## Cs2CaHgCl6 in Fm-3m
r2SCAN+rVV10 results
highest zero-field quadrupole resonance frequency of the Cl nuclei: 9.35 MHz

## Cs2TlIrBr6 in #225
r2SCAN+rVV10 results
highest zero-field quadrupole resonance frequency of the Br nuclei: 156 MHz

## Ba2MnTiO6 in #225
r2SCAN+U results
highest zero-field quadrupole resonance frequency of the O nuclei: 1.65 MHz